| compound | symmetry | system | theory | remark | result | measured |
|---|---|---|---|---|---|---|
| Cr3 Ge1 | Pm3̄n | - | GGA-PBEsol | - | density ρ 8.18 g/cm³; energy relative to competing phases -145 meV atom⁻¹; total DOS at the Fermi energy 0.75 per eV per atom | density = 7.68 g/cm³ (cubic, theoretical) |
| Hf1 Nb1 Si1 | P4/nmm | - | r²SCAN | - | density ρ 9.35 g/cm³; energy relative to competing phases 31 meV atom⁻¹; cohesive energy per atom 6.56 eV per atom; total DOS at the Fermi energy 0.40 per eV per atom | - |
| amorphous Si62Ta20Mg18 oxynitride with 36% N | - | - | a learned potential | - | density ρ 3.976 g/cm³; number density of atoms 75.906 atoms/nm³; mean cation co-ordination number 4.359 | - |
| Co1 Ga1 Ge2 | Cmcm | - | r²SCAN | - | density ρ 6.90 g/cm³; energy relative to competing phases 255 meV atom⁻¹; cohesive energy per atom 3.68 eV per atom; total DOS at the Fermi energy 0.41 per eV per atom | - |
| O4 Si1 V2 | Pmma | - | r²SCAN | - | density ρ 4.60 g/cm³; energy relative to competing phases 22 meV atom⁻¹; cohesive energy per atom 6.22 eV per atom | - |
| Be1 C2 N4 Zn1 | I2₁2₁2₁ | - | r²SCAN | - | density ρ 2.86 g/cm³; energy relative to competing phases 25 meV atom⁻¹; cohesive energy per atom 5.30 eV per atom | - |
| melt-quenched amorphous Hf₂₃.₆La₉.₅Zr₅O₄₂.₇N₁₉.₂ | - | - | r2SCAN+rVV10 | a learned potential made the glass | density ρ 8.18 g/cm³ | - |
| melt-quenched amorphous gallium-germanium-tellurium-selenium (10 at.% Ga, 32 at.% Ge, 20.3 at.% Te and 37.7 at.% Se) | - | - | a learned potential | - | density ρ 4.845 g/cm³; number density of atoms 33.974 atoms/nm³; MCN 2.962 | - |
| Ge1 Mn6 Po4 | P4/n | - | r2SCAN+rVV10 | - | density ρ 7.14 g/cm³; energy relative to competing phases 152 meV atom⁻¹; cohesive energy per atom 3.30 eV per atom | - |
| Co8 Cu2 Nb1 Ta1 | P4̄m2 | superlattice period 1 + 1 | r²SCAN | - | density ρ 9.988 g/cm³; average nearest-neighbor distance 2.468 angstrom; lattice parameter along the a axis 4.683 angstrom; unit-cell edge length c 6.614 angstrom; average nearest-neighbor distance around Nb (CN = 16) 2.779 angstrom; average nearest-neighbor distance around Ta (CN = 16) 2.770 angstrom | - |
| chalcopyrite MgSiP₂ | - | - | r²SCAN | - | density ρ 2.28 g/cm³; energy relative to competing phases -77 meV atom⁻¹; cohesive energy per atom 3.81 eV per atom | density = 2.3 g/cm³ (chalcopyrite, 298 K, X-ray) |
| C1 Ge1 | C2/m | - | r2SCAN+rVV10 | - | density ρ 4.17 g/cm³; energy relative to competing phases 84 meV atom⁻¹; cohesive energy per atom 5.80 eV per atom; total DOS at the Fermi energy 0.02 per eV per atom | - |